Compound & Symmetry & Theory & Result \\
\hline
URuH₅ & Immm & r2SCAN meta-GGA & average interband ε₂ between 800 and 2500 nm 5.8 \\
Mg5NiO6 & C2/m & GW (G0W0 from r2SCAN) & calculated bandgap 6.00 eV \\